DFT results

Within LDA, Ca<sub>3</sub>Ag<sub>2</sub>Ge (P4/mmm) is found to have a cell volume V (Z = 1) of 134.8 Å³ and a volume per atom of 22.47 Å³. Rh<sub>5</sub>Al<sub>3</sub> (Cmmm) was studied in MACE-MPA-0 (machine-learned potential), where its cell volume V equals 222.0 Å³ and its number of formula units Z equals 2. Within PET-OMAD-S (machine-learned potential), MgSrCu<sub>2</sub> (P6<sub>3</sub>/mmc) is found to have a cell volume V (Z = 2) of 178.7 Å³ and a volume per atom of 22.34 Å³. Within r2SCAN+rVV10, 3R-MoS2 (R3m) is found to have a cell volume V (hexagonal axes) of 162.1 Å³ and a number of atoms in the cell of 9.